First-principles data

1. InMgK₂Cl₆ [No. 166]: r2SCAN+rVV10 theoretical band gap 2.23 eV
2. NbOIBr [No. 5]: r2SCAN+rVV10 theoretical band gap 0.97 eV
3. Cd₄OS₃ [No. 31], +1.5% uniaxial strain along [100]: TM theoretical band gap 0.79 eV
4. Sc₅AsSe₄ [No. 71]: HSE06 theoretical band gap 0.00 eV
5. Pt₄Mo [No. 87], +1% biaxial strain in the (001) plane: PBEsol theoretical band gap 0.00 eV
6. Xe [No. 194]: SG4 theoretical band gap 6.46 eV; vs experiment: Xe (solid, Fm-3m): band gap 9.33 eV
7. C₁₆H₁₃NO₅ [No. 2]: r2SCAN+rVV10 theoretical band gap 1.67 eV
8. Pb3Be2S5 [C2/m]: HSE06 theoretical band gap 1.21 eV
9. Co₅Cu [No. 189]: HSE06 theoretical band gap 0.00 eV
10. Zn₅Ir₆Ge [No. 65]: HSE06 theoretical band gap 0.00 eV
11. Nd2ZnIrO6 [P21/c]: r²SCAN (remark: 4f levels left out) theoretical band gap 0.32 eV
12. TlCsCl₃ [No. 87]: HSE06 theoretical band gap 1.80 eV; vs experiment: TlCsCl3 (double perovskite): band gap 2.5 eV (indirect)
13. TlScK₂I₆ [No. 146]: HSE06 theoretical band gap 3.26 eV
14. CsCeF6 [P42/m]: HSE06 theoretical band gap 2.64 eV
15. Bi₂PuLi₂Na [No. 164]: r2SCAN+rVV10 theoretical band gap 0.00 eV
16. InLuY₂Mg₂ [No. 164], -1.5% biaxial strain in the (0001) plane: OFR2 theoretical band gap 0.00 eV